DFT results

With PBEsol, we obtain for Pb6S5Se (P-6m2) a unit cell volume (Z = 1) of 382.6 Å³.
With GFN1-xTB (tight binding), we obtain for Ge3Si7 (Imm2) a unit cell volume (20 atoms) of 452.6 Å³.
With PET-OMAD-S (machine-learned potential), we obtain for Cr3MoO12 (R-3) a cell volume (hexagonal axes) of 521.3 Å³, a number of formula units Z of 3 and a volume per atom of 10.86 Å³.
Calculations on Dy4Mn5Co3 (P6_3/mmc) with PBE yield a volume of the unit cell of 377.3 Å³ and a number of formula units Z of 2.
With r2SCAN+U, we obtain for GaTaVO6 (P4_2nm) a unit cell volume of 188.6 Å³, a number of atoms in the cell of 18 and a volume per atom of 10.48 Å³.
Calculations on barium zinc tungstate (Fm-3m) with r2SCANh yield a cell volume of 533.2 Å³ and a number of formula units Z of 4.
With LDA, we obtain for Pb2SeTe (C2/m) a cell volume V of 708.9 Å³, a number of formula units Z of 6 and a volume per atom of 29.54 Å³.
Calculations on Sc4AlGaN2 (P-6m2) with PET-OMat-S (machine-learned potential) yield a volume of the conventional unit cell of 129.0 Å³ and a number of formula units Z of 1.
With PBEsol, we obtain for LaYP2 (R-3m) a conventional cell volume (hexagonal axes) of 291.2 Å³, a number of formula units Z of 3 and a volume per atom of 24.27 Å³.
With optPBE-vdW, we obtain for Ag2InGaSeTe3 (P1) a unit-cell volume of 257.4 Å³ and a number of formula units Z of 1.
Calculations on BaMnSb (P4/nmm) with optB88-vdW (remark: not the ground state) yield a volume of the conventional unit cell (6 atoms) of 176.5 Å³.
Calculations on CaIn2Te2S2 (C2) with PBEsol yield a unit cell volume of 400.9 Å³ and a number of formula units Z of 2.
With PET-MAD-S 1.6+D3(BJ) (machine-learned potential), we obtain for GePbC2 (P-4m2) a unit cell volume (4 atoms) of 59.65 Å³ and a volume per atom of 14.91 Å³.
With PBEsol, we obtain for In2AlP3 (Cc) a unit cell volume (Z = 4) of 565.3 Å³.
With vdW-DF-cx, we obtain for Rb2Pt3SnTe6 (R-3m) a volume of the unit cell (hexagonal axes, Z = 3) of 1126 Å³.
Calculations on FrNiNbO2F4 (C2) with r2SCAN+U yield a unit-cell volume of 584.6 Å³ and a number of atoms in the cell of 36.